AgAl(SeO₄)₂ (space group P3̄) / DFT (r2SCAN) / mean atomic volume 12.5 Å^3/atom